Computed values

Cs3KLi2Sb2 (cesium potassium lithium antimonide) [Pm, no. 6] was studied in hybrid DFT (HSE06), where its volume of the conventional unit cell equals 336.0 Å³ and its number of atoms in the cell equals 8. Within DFT (PBE), fcc Cu is found to have a unit cell volume of 47.84 Å³, a number of atoms in the cell of 4 and a volume per atom of 11.96 Å³. Within PET-OMat-S (machine-learned potential), Zr3Pd2Ni2Bi2As2 [Pm, no. 6] is found to have a volume of the unit cell of 213.8 Å³ and a number of atoms in the cell of 11. In2S3 [I41/amd] was studied in r²SCANh, where its unit-cell volume equals 1910 Å³ and its number of formula units Z equals 16. Cs3VBr6 (cesium vanadium bromide) [R-3c, no. 167] was studied in r²SCAN+U+rVV10, where its conventional cell volume (hexagonal axes, 60 atoms) equals 2413 Å³. TlSnCl3 [R-3] was studied in r²SCAN+rVV10, where its cell volume (hexagonal axes, 30 atoms) equals 937.9 Å³. intermetallic VW [P21/m, no. 11] was studied in SCAN, where its volume of the unit cell (Z = 2) equals 57.55 Å³. Within DFT (PBE), ordered AlP0.5Sb0.5 [F-43m, no. 216] is found to have a unit cell volume (64 atoms) of 1619 Å³. Within MACE-MPA-0 (machine-learned potential), TiGeO4 [Immm] is found to have a unit cell volume (24 atoms) of 280.3 Å³. Within HSE06+D3, Bi4As2S3 [P-3m1, no. 164] is found to have a volume of the conventional unit cell of 224.8 Å³ and a number of formula units Z of 1. Within MACE-MPA-0 (machine-learned potential), H2YGaO4 [Pm, no. 6] is found to have a unit cell volume of 80.27 Å³ and a number of atoms in the cell of 8. Within DFT (PBEsol), Ge3Se4 [C2/m] is found to have a unit cell volume (14 atoms) of 312.6 Å³. CsBi3F10 (cesium bismuth fluoride) [Fm-3m, no. 225] was studied in DFT (r2SCAN), where its unit cell volume (Z = 8) equals 1775 Å³ and its volume per atom equals 15.85 Å³. Within r²SCAN+D3(BJ), W2Mo2S7Se [P3m1] is found to have a cell volume (12 atoms) of 218.8 Å³ and a volume per atom of 18.23 Å³. Within PBEsol+D3(BJ), Bi2S3 [R-3m] is found to have a unit cell volume (hexagonal axes, 15 atoms) of 364.6 Å³ and a volume per atom of 24.30 Å³. intermetallic Sc6MgZr [P4/mmm, no. 123] was studied in DFT (r2SCAN), where its cell volume (8 atoms) equals 195.7 Å³. AgScSnS3 (silver scandium tin sulfide) [Pnma, no. 62] was studied in DFT (r2SCAN), where its volume of the unit cell (24 atoms) equals 541.0 Å³. Within DFT (r2SCAN), AlO [I4/mmm] is found to have a unit-cell volume (Z = 4) of 102.1 Å³. Within rSCAN, Ag2S [Fm-3m] is found to have a unit-cell volume of 236.3 Å³ and a number of formula units Z of 4. Ta2Os [P-3m1] was studied in SevenNet-l3i5 (machine-learned potential), where its cell volume equals 101.3 Å³ and its number of atoms in the cell equals 6. MgSnSe2 (magnesium tin selenide) [R-3m, no. 166] was studied in PET-OMAD-S (machine-learned potential), where its volume of the unit cell (hexagonal axes, Z = 3) equals 282.0 Å³. Ta2NbWMo2N4 [Amm2] was studied in DFT (PBEsol), where its unit cell volume (20 atoms) equals 228.4 Å³ and its volume per atom equals 11.42 Å³. osarsite (OsAsS) was studied in DFT (r2SCAN), where its volume of the unit cell (Z = 4) equals 196.8 Å³. Within PET-OMat-S (machine-learned potential), Cu2GeTe3 [Cc, no. 9] is found to have a volume of the unit cell (Z = 4) of 661.5 Å³.